First-principles data

## AlZn2CuLa in Imm2, #44
r²SCAN+D3(BJ) results
heat of formation: -0.4 eV atom⁻¹

## RuWV4 in P4/mmm, #123
RPA@r²SCAN results
heat of formation: -0.2 eV atom⁻¹

## LaYGaIn in F-43m
OFR2 results
heat of formation: -0.6 eV atom⁻¹

## AlZnCuTi in F-43m, #216
AM05 results
heat of formation: -0.2 eV atom⁻¹

## Ni2Ti3Si3 in Cmcm, #63
r²SCAN results
heat of formation: -0.8 eV atom⁻¹

## PdPtNi2Si4 in P1, P1 order with 67% unlike pairs
GGA-PBEsol results
heat of formation: -0.6 eV atom⁻¹

## TiUK2N4 in P2/m, #10
r²SCAN results
heat of formation: -1.1 eV atom⁻¹

## Pd2GdSi2 in I4/mmm, #139
r²SCAN results
heat of formation: -1.0 eV atom⁻¹

## LaRb5O4 in Pmmn, #59
r²SCAN+rVV10 results
heat of formation: -1.8 eV atom⁻¹

## Mg17Ga12 in I-43m
r²SCAN results
heat of formation: -0.1 eV atom⁻¹

## ZrHf2Te4SSe in Cm, #8
r²SCAN+D3(BJ) results
heat of formation: -1.2 eV atom⁻¹

## AgPt3Ti2 in Pmc21, #26
r²SCAN results
heat of formation: -0.8 eV atom⁻¹

## NaCuInGaTe4 in I-4
HSE results
heat of formation: -0.5 eV atom⁻¹

## ZnCd5S2Te4 in P3m1, #156
GGA-PBEsol results
heat of formation: -0.4 eV atom⁻¹

## CoCrMn14 in P4/mmm, #123
MACE-MPA-0 (machine-learned potential) results
heat of formation: 0.0 eV atom⁻¹

## CsAg5Te3 in P42/mnm
GGA-PBE results
heat of formation: -0.3 eV atom⁻¹

## PbCu6O8Se2Cl5 in C2/m, #12
r²SCAN+rVV10 results
heat of formation: -0.9 eV atom⁻¹

## Rh2ScSb in Fm-3m, #225
r²SCAN results
heat of formation: -0.8 eV atom⁻¹

## strontium bromide iodide (SrIBr) in C2/m, #12
r²SCAN+rVV10 results
heat of formation: -2.1 eV atom⁻¹

## CoMg14Sb in P-6m2, #187
r²SCAN results
heat of formation: 0.0 eV atom⁻¹

## PdPtZr2Si2 in P-6m2, #187
GGA-PBEsol results
heat of formation: -1.0 eV atom⁻¹

## RaRuTeO6 in P312
r²SCAN results
heat of formation: -1.7 eV atom⁻¹

## C12H12Br4CuN2 in P-1, #2
rVV10 results
heat of formation: -0.2 eV atom⁻¹

## AlPt5 in Cmmm, #65
r²SCAN+SOC results
heat of formation: -0.5 eV atom⁻¹